First-principles data

Q: What does r2SCAN give for a self-trapped hole in spinel MgSc2Se4 (space group Fd-3m) (remark: no self-trapped carrier was found)?
A: The trapping energy is 0.00 eV.

Task: estimate the r2SCAN result for PtIn₃ (space group Pnma).
Answer: states at Fermi level with spin-orbit coupling 0.29 per eV per atom

Task: estimate the r2SCAN result for UIr (space group Cmcm).
Answer: sizes of spin moments (with spin-orbit coupling, U) 1.62 μB

Q: What does r2SCAN + spin-orbit coupling give for conduction-band electrons in MgCd₂Se₂S (space group Cmc2₁)?
A: The Seebeck coefficient at 900 K (doping 1e+18 per cm³) is -420 μV/K, the Seebeck coefficient at 900 K (doping 1e+19 per cm³) is -229 μV/K and the Seebeck coefficient at 900 K (doping 1e+20 per cm³) is -83 μV/K.

Task: estimate the HSE06 with r2SCAN's spin-orbit shift result for the 2D heterostructure PtSeS/WTeS.
Answer: computed lower sheet's gap 1.65 eV and computed upper sheet's gap 2.11 eV

Task: estimate the r2SCAN+U result for Sr3NiRhO6 (space group R-3c).
Answer: computed least direct gap 0.20 eV

Task: estimate the HSE06 result for Ge on Si's site next to P on Si's site in β-Si3N4 (space group P63/m) (remark: shallow levels aren't counted).
Answer: highest stable charge 1 e

Q: What does r2SCAN+rVV10 shifted to the HSE06 gap give for C8H22N8NiO10 (space group P-1)?
A: The refractive index at 589 nm (at 52° from b) is 1.50, the refractive index at 589 nm (at 9° from c) is 1.63 and the refractive index at 589 nm (at 21° from a) is 1.69.

Q: What does OFR2 give for Zr₃PtSe₈ (space group P3̄m1) (pressure: 6 GPa)?
A: The density of states within about 0.4 eV of the Fermi level is 0.190 states/eV per atom.

Q: What does r2SCAN give for AlZr₃N₂ (space group P6₃/mmc)?
A: The density is 6.11 g/cm³, the energy above competing phases is 46 meV/atom, the cohesive energy is 6.48 eV/atom and the states at Fermi level is 0.39 per eV per atom.

Q: What does HSE06 give for In on Ga's site next to interstitial Ga in beta-Ga2O3 (space group C2/m)?
A: The binding energy (positive if they attract) (In_Ga(0) + Ga_i(+3) → In_Ga–Ga_i(+3)) is 0.17 eV and the binding energy (positive if they attract) (In_Ga(0) + Ga_i(+1) → In_Ga–Ga_i(+1)) is 0.23 eV.

Task: estimate the r2SCAN result for Sr₂Hf₃O₈ (space group C2/m).
Answer: lowest optical phonon at the zone centre (negative if imaginary) 88.63 cm⁻¹, mean electronic relative permittivity 3.534 and long-wavelength refractive index (mean over directions) 1.880

Q: What does CHGNet 0.3.0 (machine-learned potential) give for double perovskite Ba₂MoNiO₆ (space group Fm3̄m) (remark: not the ground state)?
A: The longitudinal speed of sound in a polycrystal is 5.201 km/s, the transverse speed of sound in a polycrystal is 2.586 km/s and the elastic Debye temperature is 360.6 K.

Task: estimate the r2SCAN shifted to the HSE06 gap result for Ba₂CaWN₄ (space group Pbca).
Answer: onset of direct absorption at 1 per μm 3.56 eV, computed onset above band gap 0.09 eV, onset of direct absorption at 10 per μm 3.80 eV, direct absorption at 589 nm 0.00 per μm and efficiency of an ideal solar cell 0.5 μm thick by direct absorption 1.1 %

Task: estimate the PET-MAD-S 1.6 (machine-learned potential) result for Nb₆AlSn (space group Pm3̄).
Answer: volume 18 Å³/atom

Q: What does r2SCAN give for TiNb₅Ru₁₀B₄ (space group P4/m)?
A: The elastic constant (C16) is -3.2 GPa.

Q: What does r2SCAN+rVV10 with HSE06 band edges give for Liᵢ in MgTe (magnesium telluride) (space group F4̄3m) (at the chemical potential limit most favorable to the defect)?
A: The formation energy with Fermi level in mid gap is -0.06 eV.

Q: What does r2SCAN+U give for BiCr₂SbO₈ (space group Cmmm)?
A: The electrons per atom (filled shells, Bi 6s) is 1.0, the band centre from the valence band top (filled shells, Bi 6s) is -10.02 eV, the electrons per atom (filled shells, Bi 6p) is 1.1, the band centre from the valence band top (filled shells, Bi 6p) is -5.29 eV, the electrons per atom (filled shells, Cr 3d) is 4.0 and the band centre from the valence band top (filled shells, Cr 3d) is -2.28 eV.

Q: What does r2SCAN+U give for RbNaPuF₆ (space group P3̄1c)?
A: The energy of formation is -3.5 eV/atom.

Task: estimate the r2SCAN+U + spin-orbit coupling result for conduction-band electrons in CdCl2-type nickel dioxide.
Answer: Seebeck coefficient at 300 K (doping 1e+18 per cm³) -640 μV/K, Seebeck coefficient at 300 K (doping 1e+19 per cm³) -442 μV/K, Seebeck coefficient at 300 K (doping 1e+20 per cm³) -249 μV/K and Seebeck coefficient at 300 K (doping 1e+21 per cm³) -92 μV/K

Task: estimate the r2SCAN result for Cu2Au2Sb (space group P4/mbm).
Answer: absorption of a small sphere in water (400 to 700 nm) 14 μm²/μm³ and absorption of a small sphere in water (700 to 1350 nm) 2.9 μm²/μm³

Task: estimate the HSE06 result for W₂Ru₅Co (space group Amm2).
Answer: density of states within about 0.2 eV of the Fermi level 0.541 states/eV per atom

Task: estimate the r2SCAN+rVV10 with HSE06 band edges result for P63/mmc AgAlO2(10-10) on F-43m InP(110).
Answer: valence offset (film less substrate) -1.11 eV and conduction offset (film less substrate) 0.387 eV

Q: What does r2SCAN give for Ta5Nb (space group Cmmm)?
A: The shear modulus is 61.7 GPa, the Young's modulus is 168 GPa, the Poisson ratio is 0.36, the density is 15.3 g/cm³, the hydrostatic bulk modulus is 198 GPa and the universal anisotropy index is 0.03.

Task: estimate the r2SCAN+rVV10 result for KUBr₆ (space group Cc).
Answer: net moment 0.0 μB/atom

Q: What does r2SCAN+rVV10 give for Zr3NbTe8 (space group R-3m)?
A: The permittivity at 633 nm (ε1) is 2.5 and the permittivity at 633 nm (ε2) is 5.0.

Q: What does r2SCAN give for Cu(SeO₂)₂(AsF₆)₂ (space group C2)?
A: The bulk over shear modulus is 2.23, the longitudinal sound speed is 2.83 km/s, the transverse sound speed is 1.50 km/s, the mean sound speed is 1.67 km/s, the Debye temperature is 205 K and the minimum lattice thermal conductivity is 0.55 W/(m K).

Q: What does r2SCAN give for Nb2Ir2Au (space group P4/mbm) (remark: metallic, and in good metals electrons carry most of the heat)?
A: The bulk over shear modulus is 3.61, the longitudinal sound speed is 4.56 km/s, the transverse sound speed is 2.05 km/s, the mean sound speed is 2.31 km/s, the Debye temperature is 268 K and the minimum lattice thermal conductivity is 0.73 W/(m K).

Q: What does r2SCAN+rVV10 shifted to the HSE06 gap give for C6H7K2NO9S (space group P-1)?
A: The computed onset above band gap is 0.01 eV, the onset of direct absorption at 10 per μm is 2.90 eV, the direct absorption at 589 nm is 0.00 per μm and the efficiency of an ideal solar cell 0.5 μm thick by direct absorption is 6.3 %.

Q: What does r2SCAN+rVV10 give for BaSiP₂ (space group I4̄2d)?
A: The energy of formation is -0.9 eV/atom.

Task: estimate the HSE06 result for the Vac_C–B_Si center in 4H-silicon carbide.
Answer: binding energy (positive if they attract) (B_Si(-1) + v_C(+2) → B_Si–v_C(+1)) 2.32 eV, binding energy (positive if they attract) (B_Si(-1) + v_C(+1) → B_Si–v_C(0)) 1.83 eV and binding energy (positive if they attract) (B_Si(-1) + v_C(0) → B_Si–v_C(-1)) 0.92 eV

Q: What does PBEsol give for SrCaZn (space group P4/nmm)?
A: The lowest optical phonon at the zone centre (negative if imaginary) is 64.07 cm⁻¹.